Computed values

With PBEsol+DMFT, we obtain for FeCo₂AlC [No. 123] (-1% biaxial strain in the (100) plane) an electronic heat capacity coefficient of 20.990 mJ/(mol K²).
Calculations on LiCuO2 [R-3m] with harmonic phonons (r2SCAN+U+rVV10, with PBEsol+U's Born charges) yield an ω_upper/ω_lower of the lowest-lying phonon gap (r2SCAN+U, 1 if none) of 1, a phonon zero-point energy E_ZP from r2SCAN with a Hubbard U correction of 68.3 meV atom⁻¹, a vibrational entropy at 298 K (r2SCAN+U) of 62.0 J/(mol K), a phonon heat capacity at 298 K in the harmonic approximation (r2SCAN+U) of 76.4 J/(mol K) and a ρc_v (298 K, harmonic approximation, r2SCAN+U with dispersion correction) of 3.75 MJ/(m³·K).
Calculations on Sr₄HfO₆ [No. 167] with DFT-r2SCAN yield an entropy of lattice vibrations at 50 K of 24 J/(mol K), an entropy of lattice vibrations at 100 K of 85 J/(mol K), an entropy of lattice vibrations at 200 K of 198 J/(mol K), an entropy of lattice vibrations at 298 K of 286 J/(mol K), an entropy of lattice vibrations at 600 K of 462 J/(mol K) and an entropy of lattice vibrations at 1000 K of 598 J/(mol K).
With DFT-r2SCAN, we obtain for Cu2GeS3 [Imm2] a heat capacity C_v at 50 K of 39.0 J/(mol K), a heat capacity C_v at 100 K of 80.4 J/(mol K), a heat capacity C_v at 200 K of 121.8 J/(mol K), a heat capacity C_v at 298 K of 135.6 J/(mol K), a heat capacity C_v at 600 K of 145.8 J/(mol K) and a heat capacity C_v at 1000 K of 148.2 J/(mol K). When Cu2GeS3 (high-temperature, F-43m) is measured, the heat capacity is 151 J/(mol K) (300 K).
Calculations on MnRhPdAl [I-4m2] with DFT-r2SCAN yield a convex hull distance ΔE_hull of 65 meV atom⁻¹, a crystal binding energy relative to isolated atoms of 4.88 eV/atom, a Fermi-level density of states of 0.15 per eV per atom, an unrenormalised electronic heat capacity coefficient of 1.44 mJ/(mol K²) and a theoretical density of 8.63 g/cc.
With PBEsol+DMFT, we obtain for HfPdFeGa [No. 119] (+1.2% shear strain between [001] and [110]) an electronic heat capacity coefficient of 21.060 mJ/(mol K²).
Calculations on NaCu3MnS4 [P-43m] with DFT-r2SCAN yield a convex hull distance ΔE_hull of 65 meV atom⁻¹, a crystal binding energy relative to isolated atoms of 3.70 eV/atom, a Fermi-level density of states of 0.36 per eV per atom, an unrenormalised electronic heat capacity coefficient of 7.65 mJ/(mol K²) and a theoretical density of 3.81 g/cc.
Calculations on Ti₂Pd₂InSb [No. 122] with DFT-r2SCAN yield an entropy of lattice vibrations at 50 K of 18.0 J/(mol K), an entropy of lattice vibrations at 100 K of 63.6 J/(mol K), an entropy of lattice vibrations at 200 K of 144.0 J/(mol K), an entropy of lattice vibrations at 298 K of 198.6 J/(mol K), an entropy of lattice vibrations at 600 K of 300.0 J/(mol K) and an entropy of lattice vibrations at 1000 K of 375.6 J/(mol K).
With DFT-r2SCAN, we obtain for BaPd₄Ga₈ [No. 139] a convex hull distance ΔE_hull of 126 meV atom⁻¹, a crystal binding energy relative to isolated atoms of 3.64 eV/atom, a Fermi-level density of states of 0.31 per eV per atom, an unrenormalised electronic heat capacity coefficient of 9.6 mJ/(mol K²) and a theoretical density of 8.28 g/cc.
With DFT-r2SCAN, we obtain for Mg₄NbRh₅ [No. 123] a convex hull distance ΔE_hull of 79 meV atom⁻¹, a crystal binding energy relative to isolated atoms of 4.57 eV/atom, a Fermi-level density of states of 0.44 per eV per atom, an unrenormalised electronic heat capacity coefficient of 10.3 mJ/(mol K²) and a theoretical density of 7.73 g/cc.
With r2SCAN+rVV10, we obtain for KCu₆Cl₁₂ [No. 148] a convex hull distance ΔE_hull of 18 meV atom⁻¹, a crystal binding energy relative to isolated atoms of 3.12 eV/atom, a Fermi-level density of states of 0.51 per eV per atom, an unrenormalised electronic heat capacity coefficient of 22.8 mJ/(mol K²) and a theoretical density of 3.32 g/cc.
With DFT-r2SCAN, we obtain for Ba₅LaO₆ [No. 12] an entropy of lattice vibrations at 50 K of 47 J/(mol K), an entropy of lattice vibrations at 100 K of 142 J/(mol K), an entropy of lattice vibrations at 200 K of 298 J/(mol K), an entropy of lattice vibrations at 298 K of 406 J/(mol K), an entropy of lattice vibrations at 600 K of 607 J/(mol K) and an entropy of lattice vibrations at 1000 K of 758 J/(mol K).